1. W6NiGa in Pm-3: SevenNet-0 (machine-learned potential) K$_0$ 327 GPa
2. Mg2Zr3Rh3 in P63/mcm: DFT (r2SCAN) CIELAB lightness L* 81, a* (CIELAB colour) 1, color parameter b* 3, chroma C* 3
3. AgAlP2S6 in Fdd2, Al vacancy, in the growth that favours it most: r²SCAN with HSE06 band edges (remark: further charges may be stable) formation energy (E$_F$ = E$_g$/2) 1.20 eV
4. Ti$_2$AlN in P6$_3$/mmc: DFT (r2SCAN) unscreened Drude plasma energy 3.94 eV, minimum unscreened ħω_p over polarizations 3.43 eV, position of the lowest plasmon resonance 15.35 eV, solar energy absorption of an opaque layer 47 %, VLT (10 nm film) 25 %, energy width ΔE of the hyperbolic window 0.00 eV
5. TaRhCoZn in I-4m2, external pressure of 10 GPa: DFT-LDA density of states within about 0.2 eV of the Fermi energy 0.355 states/eV per atom, average band velocity magnitude at E$_F$ 5.266 10⁵ m/s
6. SrYSi$_4$N$_7$ in P6$_3$mc: DFT (r2SCAN) valence-band separation E$_{v1}$ − E$_{v2}$ 0.33 eV
7. Ba$_3$Rh$_3$In$_2$ in Pnma: DFT (r2SCAN) d$_{NN}$(Rh–In) 2.63 angstrom, d$_{NN}$(Ba–Rh) 3.02 angstrom
8. LiDyO$_2$ in Pnma, for T = 300 K: DFT (r2SCAN) third-order anharmonic force in classically sampled thermal configurations as a percent of the harmonic force 17, percent of heat-carrying phonon scattering due to four-phonon processes 9, wave-like tunneling share of κ$_L$ in percent 7